Computed values

* monoclinic Rb2GeTe3 (#12): r2SCAN+rVV10 Rb 4p PDOS per atom integrated over occupied states 6.0, Rb 4p-band center vs. VBM (occupied states) -10.94 eV, Ge 4s PDOS per atom integrated over occupied states 1.4, Ge 4s-band center vs. VBM (occupied states) -9.11 eV, Ge 4p PDOS per atom integrated over occupied states 2.5, Te 5s PDOS per atom integrated over occupied states 1.8